DFT (PBEsol) run on ZnCd2Se3 in P3m1, #156, uniaxial strain ∥ [0001]: -3% finished: lowest optical phonon at the zone centre (negative if imaginary) = 22.14 cm⁻¹
HSE06 hybrid DFT run on V4Mo in R-3m, #166, P = 16 GPa (remark: doubtful: the k-mesh, or the interpolation on it, may be too coarse) finished: lowest optical phonon at the zone centre (negative if imaginary) = 215.3 cm⁻¹
Stillinger-Weber (force field) run on Cd3Zn3S2Te4 in Cm, #8, ε_biax = +1% in the (001) plane finished: lowest optical phonon at the zone centre (negative if imaginary) = 51.58 cm⁻¹
r2SCAN meta-GGA run on V4GaGe in P4/mmm, #123 finished: lowest optical phonon at the zone centre (negative if imaginary) = 134.2 cm⁻¹
MACE-MPA-0 (machine-learned potential) run on FePtO3 in R-3 (remark: not the ground state) finished: lowest optical phonon at the zone centre (negative if imaginary) = 112.3 cm⁻¹
DFT (PBEsol) run on InGaSTe2 in Cc, #9, biaxially strained by -1.5% in the (001) plane, cell otherwise fixed finished: lowest optical phonon at the zone centre (negative if imaginary) = 34.90 cm⁻¹
DFT (PBEsol) run on MgYNO in Pmc2_1, #26 finished: lowest optical phonon at the zone centre (negative if imaginary) = 106.7 cm⁻¹, mean electronic relative permittivity = 5.062, long-wavelength refractive index (mean over directions) = 2.250
HSE06 hybrid DFT run on Nb5Fe in P4/mmm, -0.8% biaxial strain in the (001) plane finished: lowest optical phonon at the zone centre (negative if imaginary) = 31.47 cm⁻¹
HSE06+D3 run on C3BrN in P21/m, on the lattice of C3ClN finished: lowest optical phonon at the zone centre (negative if imaginary) = 12.57 cm⁻¹
DFT (PBEsol) run on SrMnGe in P4/nmm, +2% uniaxial strain along [001], other dimensions held finished: lowest optical phonon at the zone centre (negative if imaginary) = 80.67 cm⁻¹
PET-OMat-S (machine-learned potential) run on LaAgBi2 in P4/nmm finished: lowest optical phonon at the zone centre (negative if imaginary) = 37.21 cm⁻¹
DFT (PBEsol) run on HfMoGe in Pnma, #62 finished: lowest optical phonon at the zone centre (negative if imaginary) = 83.06 cm⁻¹
r2SCAN+D3(BJ) run on C18H4Cl4As4S4 in P-1, #2, P = 2 GPa finished: lowest optical phonon at the zone centre (negative if imaginary) = 45.04 cm⁻¹
HSE06+D3 run on AgNCO in P21/m, +1% biaxial strain in the (001) plane finished: lowest optical phonon at the zone centre (negative if imaginary) = 39.85 cm⁻¹
r2SCAN meta-GGA run on In2Al2N3As in Pmm2, #25 finished: lowest optical phonon at the zone centre (negative if imaginary) = 73.51 cm⁻¹
EAM (force field) run on Co4Pd4Ni in I4/mmm finished: lowest optical phonon at the zone centre (negative if imaginary) = 110.7 cm⁻¹
r2SCAN meta-GGA run on CdZn2Te3 in P3m1, #156 finished: lowest optical phonon at the zone centre (negative if imaginary) = 21.98 cm⁻¹, mean lattice thermal conductivity at 300 K = 5.256 W/(m K), lattice thermal conductivity across the c axis at 300 K = 5.851 W/(m K), mean lattice thermal conductivity at 300 K with a single isotope of each element = 5.394 W/(m K)
PET-OMAD-S (machine-learned potential) run on CsKPdGe2 in P-6m2, #187, biaxially strained by +2% in the (10-10) plane, cell otherwise fixed finished: lowest optical phonon at the zone centre (negative if imaginary) = 16.87 cm⁻¹
PET-OMAD-S (machine-learned potential) run on Sc2InC in R3m, #160 finished: lowest optical phonon at the zone centre (negative if imaginary) = 71.98 cm⁻¹
DFT (PBEsol) run on Hf2MnAu in P4/mmm, #123, using the Hf2MoAu cell parameters finished: lowest optical phonon at the zone centre (negative if imaginary) = 75.04 cm⁻¹
DFT-LDA run on Hg3SSeTe in Imm2, #44 finished: lowest optical phonon at the zone centre (negative if imaginary) = 16.49 cm⁻¹
PET-OMat-S (machine-learned potential) run on BaCdSn2Se4 in C2/m, on the lattice of PbCdSn2Se4 finished: lowest optical phonon at the zone centre (negative if imaginary) = 54.56 cm⁻¹
HSE06 hybrid DFT run on AuTl in Pnma, #62 finished: lowest optical phonon at the zone centre (negative if imaginary) = 23.29 cm⁻¹
MACE-MPA-0 (machine-learned potential) run on pyrite-type GeN2 in Pa-3, #205 finished: lowest optical phonon at the zone centre (negative if imaginary) = 133.8 cm⁻¹
PET-OMAD-S (machine-learned potential) run on Cd2HgZnS4 in Amm2, #38 finished: lowest optical phonon at the zone centre (negative if imaginary) = 27.14 cm⁻¹, mean lattice thermal conductivity at 300 K = 2.374 W/(m K), mean lattice thermal conductivity at 300 K with a single isotope of each element = 2.428 W/(m K)
r2SCAN meta-GGA run on Cs2PbZn2Se4 in C2/m, #12 finished: lowest optical phonon at the zone centre (negative if imaginary) = 40.81 cm⁻¹, mean electronic relative permittivity = 5.711, long-wavelength refractive index (mean over directions) = 2.390
MACE-MPA-0 (machine-learned potential) run on delafossite AgInO2 in R-3m, #166, uniaxial strain ∥ [11-20]: +1% finished: lowest optical phonon at the zone centre (negative if imaginary) = 74.28 cm⁻¹
r2SCAN meta-GGA run on Al2NP in R3m, #160 finished: lowest optical phonon at the zone centre (negative if imaginary) = 162.6 cm⁻¹
GFN1-xTB (tight binding) run on TiPt2Se6 in P-3m1, at 8 GPa finished: lowest optical phonon at the zone centre (negative if imaginary) = -42.50 cm⁻¹
HSE06 hybrid DFT run on InAl3P2Sb2 in P-4m2, #115, using the InGa3P2Sb2 cell parameters finished: lowest optical phonon at the zone centre (negative if imaginary) = 61.22 cm⁻¹
r2SCAN meta-GGA run on MgCd4Se5 in I-4, #82 finished: lowest optical phonon at the zone centre (negative if imaginary) = 48.92 cm⁻¹
r2SCAN meta-GGA run on CuInSe2 in P3m1, #156 finished: lowest optical phonon at the zone centre (negative if imaginary) = 34.35 cm⁻¹, mean lattice thermal conductivity at 300 K = 3.913 W/(m K), lattice thermal conductivity across the c axis at 300 K = 4.796 W/(m K), mean lattice thermal conductivity at 300 K with a single isotope of each element = 3.935 W/(m K) [expt.: CuInSe2 (I-42d): thermal conductivity = 3.7 W/(m K) (298 K); CuInSe2 (chalcopyrite, I-42d): thermal conductivity = 3.7 W/(m K) (300 K)]